{"formula": "CaNi2P4", "sg": "Fddd", "xc": "PBEsol+DMFT at 600 K with a fixed double counting", "magnetic ions' share of the states at the poorer edge of the gap by DMFT, taken as 0 if there is no gap or a wide band sets it [%]": 0.00, "electronic heat capacity coefficient by DMFT [mJ/(mol K²)]": 6.58}
{"formula": "Co3GaGe3", "sg": "F222", "case": "double counting: fixed, bands: r2scan, kelvin: 600", "xc": "r2SCAN+DMFT at 600 K with a fixed double counting", "magnetic ions' share of the states at the poorer edge of the gap by DMFT, taken as 0 if there is no gap or a wide band sets it [%]": 0.00, "electronic heat capacity coefficient by DMFT [mJ/(mol K²)]": 2.1}
{"formula": "CoPd", "sg": "Cmcm", "xc": "r2SCAN+DMFT at 600 K with a fixed double counting", "magnetic ions' share of the states at the poorer edge of the gap by DMFT, taken as 0 if there is no gap or a wide band sets it [%]": 0.00, "electronic heat capacity coefficient by DMFT [mJ/(mol K²)]": 69.8}
{"formula": "full-Heusler Co2TiGe", "xc": "r2SCAN+DMFT at 600 K with a fixed double counting", "magnetic ions' share of the states at the poorer edge of the gap by DMFT, taken as 0 if there is no gap or a wide band sets it [%]": 0.00, "electronic heat capacity coefficient by DMFT [mJ/(mol K²)]": 24}
{"formula": "Y2FeAl4Ge2", "sg": "I4/mmm", "xc": "r2SCAN+DMFT at 600 K with a fixed double counting", "magnetic ions' share of the states at the poorer edge of the gap by DMFT, taken as 0 if there is no gap or a wide band sets it [%]": 0.00, "electronic heat capacity coefficient by DMFT [mJ/(mol K²)]": 10.71}
{"formula": "NiPdSi2", "sg": "P2_1/m", "xc": "PBEsol+DMFT at 600 K with a fixed double counting", "magnetic ions' share of the states at the poorer edge of the gap by DMFT, taken as 0 if there is no gap or a wide band sets it [%]": 0.00, "electronic heat capacity coefficient by DMFT [mJ/(mol K²)]": 3.32}
{"formula": "Co2Ga3", "sg": "P4/mmm", "case": "double counting: fixed, bands: pbesol, kelvin: 600", "xc": "PBEsol+DMFT at 600 K with a fixed double counting", "magnetic ions' share of the states at the poorer edge of the gap by DMFT, taken as 0 if there is no gap or a wide band sets it [%]": 0.00, "electronic heat capacity coefficient by DMFT [mJ/(mol K²)]": 19.0}
{"formula": "Hf2TiNi9", "sg": "R-3m", "case": "double counting: fixed, bands: pbesol, kelvin: 600", "xc": "PBEsol+DMFT at 600 K with a fixed double counting", "magnetic ions' share of the states at the poorer edge of the gap by DMFT, taken as 0 if there is no gap or a wide band sets it [%]": 0.00, "electronic heat capacity coefficient by DMFT [mJ/(mol K²)]": 12}
{"formula": "Ti4GeN2", "sg": "Cmcm", "xc": "PBEsol+DMFT at 600 K with a fixed double counting", "magnetic ions' share of the states at the poorer edge of the gap by DMFT, taken as 0 if there is no gap or a wide band sets it [%]": 0.00, "electronic heat capacity coefficient by DMFT [mJ/(mol K²)]": 9.31}
{"formula": "ZrNiGa", "sg": "P-62m", "xc": "r2SCAN+DMFT at 600 K with a fixed double counting", "magnetic ions' share of the states at the poorer edge of the gap by DMFT, taken as 0 if there is no gap or a wide band sets it [%]": 0.00, "electronic heat capacity coefficient by DMFT [mJ/(mol K²)]": 2.28}
{"formula": "Ta3AlC2", "sg": "P6_3/mmc", "xc": "PBEsol+DMFT at 600 K with a fixed double counting", "magnetic ions' share of the states at the poorer edge of the gap by DMFT, taken as 0 if there is no gap or a wide band sets it [%]": 0.00, "electronic heat capacity coefficient by DMFT [mJ/(mol K²)]": 1.128}
{"formula": "V4MnFe3", "sg": "P-4m2", "xc": "r2SCAN+DMFT at 600 K with a fixed double counting", "magnetic ions' share of the states at the poorer edge of the gap by DMFT, taken as 0 if there is no gap or a wide band sets it [%]": 0.00, "electronic heat capacity coefficient by DMFT [mJ/(mol K²)]": 56}
{"formula": "LaCoSi", "sg": "P4/nmm", "case": "double counting: fixed, bands: r2scan, kelvin: 600", "xc": "r2SCAN+DMFT at 600 K with a fixed double counting", "magnetic ions' share of the states at the poorer edge of the gap by DMFT, taken as 0 if there is no gap or a wide band sets it [%]": 0.00, "electronic heat capacity coefficient by DMFT [mJ/(mol K²)]": 9.6}
{"formula": "TiS", "sg": "P6_3/mmc", "case": "double counting: fixed, bands: pbesol, kelvin: 600", "xc": "PBEsol+DMFT at 600 K with a fixed double counting", "magnetic ions' share of the states at the poorer edge of the gap by DMFT, taken as 0 if there is no gap or a wide band sets it [%]": 0.00, "electronic heat capacity coefficient by DMFT [mJ/(mol K²)]": 4.84}
{"formula": "Ni5Ge", "sg": "Cmme", "xc": "PBEsol+DMFT at 600 K with a fixed double counting", "magnetic ions' share of the states at the poorer edge of the gap by DMFT, taken as 0 if there is no gap or a wide band sets it [%]": 0.00, "electronic heat capacity coefficient by DMFT [mJ/(mol K²)]": 25.92}
{"formula": "CoGa2Al6", "sg": "P-62m", "xc": "PBEsol+DMFT at 600 K with a fixed double counting", "magnetic ions' share of the states at the poorer edge of the gap by DMFT, taken as 0 if there is no gap or a wide band sets it [%]": 0.00, "electronic heat capacity coefficient by DMFT [mJ/(mol K²)]": 6.3}